compound	symmetry	system	functional	E_exf (HSE06+TS) [meV Å⁻²]
GaTeBr	Pnnm, #58	scheme: MBD-FI, parts: layers	HSE06+TS (on r²SCAN+D3's structures)	12.0